formula	symmetry	functional	remark	result
ZrRhSi2	Pnma	r2SCAN	-	magnetic moment 0.00 μB/formula unit
Mg2Mn3AlTe8	R-3m	revPBE	another spin order may be lower	total magnetic moment per formula unit 11.64 μB
Ca2GaPN4	I-4	HSE06	-	magnetic moment 0.00 μB/formula unit
zinc-blende InAs	F-43m	r2SCAN	-	total spin moment 0.00 μB/formula unit
CdCoC2S6	R-3	PBE	another spin order may be lower	total spin moment 0.97 μB/formula unit
Co3BN3	P4/mmm	rVV10	not the ground state	total spin moment per formula unit 2.68 μB
TlMgPS4	I-4	r2SCAN+rVV10	-	total spin moment 0.00 μB/formula unit
VAu4	C2/m	PBEsol+SOC	-	net moment per formula unit 0.00 μB
ZrSnSe4	P-3m1	r2SCAN+rVV10	-	magnetic moment 0.00 μB/formula unit
Ti6Fe5Ni	Cmmm	r2SCAN	-	net magnetic moment 2.03 μB per formula unit
TlSeCl	P1	r2SCAN+rVV10	-	magnetic moment 0.00 μB/formula unit
Mg6NiSi2	P-62m	PBE	-	net magnetic moment 0.00 μB/formula unit
rhenium monosilicide (ReSi)	P213	PBE	-	magnetic moment 0.00 μB per formula unit
Ba15LaCu8O24	C2	r2SCAN+U	the magnetic order is undecided	magnetic moment 1.00 μB per formula unit
HgGeTe	P3m1	r2SCAN+rVV10	-	total spin moment 0.00 μB per formula unit
LuTc2GeC	Cmcm	r2SCAN	-	total spin moment 0.00 μB/formula unit
PbDyBi3Si3O13	P3	r2SCAN	4f moments left out	net magnetic moment 0.00 μB/formula unit
YbCr2Si2	I4/mmm	r2SCAN	4f moments left out	total magnetic moment 0.56 μB per formula unit
PbLaV2O5	P4/mmm	SCAN	another spin order may be lower	magnetic moment 3.20 μB per formula unit
Na15Ba12PdAs16	Cm	r2SCAN+rVV10	-	magnetic moment 0.00 μB/formula unit
CeRhIn5	P4/mmm	HSE06	in its own antiferromagnetic order	total spin moment per formula unit 0.00 μB
PmUSn3	Cmmm	r2SCAN	4f moments left out	magnetic moment 0.00 μB per formula unit
TlBa2NbO6	R-3	r2SCAN+rVV10	-	total magnetization per formula unit 0.00 μ_B
SrMn7O8	P3m1	r2SCAN+U	the magnetic order is undecided	total magnetic moment per formula unit 5.00 μB
Cr4Si2O7Cl2	Pc	r2SCAN+U	-	total spin moment 0.00 μB per formula unit
strontium orthoarsenate (Sr3(AsO4)2)	R-3m	r2SCAN	-	net moment per formula unit 0.00 μB
W3ReC4	P-6m2	r2SCAN	-	net magnetic moment 0.00 μB per formula unit
Ni37Os2O40	P1	r2SCAN+U	-	total magnetization per formula unit 2.00 μ_B
NaYCu2As2	P-3m1	r2SCAN	-	net magnetic moment 0.00 μB per formula unit
V3RuTe6	R-3	HSE06	not the ground state	magnetic moment per formula unit 6.13 μB
Bi2RuScO6	P4/mmm	r2SCAN	another spin order may be lower	total spin moment 1.29 μB per formula unit
Ruddlesden-Popper Ba2ZrO4	-	r2SCAN+rVV10	-	total spin moment per formula unit 0.00 μB